RuCo5 [P-62m] by GGA-PBEsol -> compression modulus 237 GPa